First-principles data

With r²SCAN, we obtain for hexagonal La1 Pt5 in P6/mmm a unit cell volume (6 atoms) of 112.2 Å³ and a volume per atom of 18.70 Å³.
With PBE+D3(BJ), we obtain for trigonal Au2 Cu2 O5 in P-3m1 a unit cell volume (9 atoms) of 100.8 Å³.
Calculations on tetragonal PTO with GGA-PBEsol yield a conventional cell volume of 62.93 Å³ and a number of formula units Z of 1.
Calculations on rhombohedral Ba1 Hf2 O6 Sr1 in R3 with GGA-PBEsol yield a volume of the conventional unit cell (hexagonal axes) of 454.5 Å³ and a number of atoms in the cell of 30.
With GGA-PBEsol, we obtain for orthorhombic Ge2 La3 Ni2 in Pbcm a unit-cell volume of 590.2 Å³, a number of atoms in the cell of 28 and a volume per atom of 21.08 Å³.
With r²SCAN, we obtain for tetragonal Be1 O4 Te1 in I-4 a unit cell volume of 177.8 Å³, a number of formula units Z of 2 and a volume per atom of 14.82 Å³.
With DFT-LDA, we obtain for orthorhombic Al3 Ta1 Ti2 in Cmmm a volume of the unit cell of 185.8 Å³ and a number of formula units Z of 2.
With GGA-PBE, we obtain for triclinic Ge1 Mg1 N4 Si1 Zn1 in P1 a volume of the conventional unit cell of 180.5 Å³ and a number of formula units Z of 2.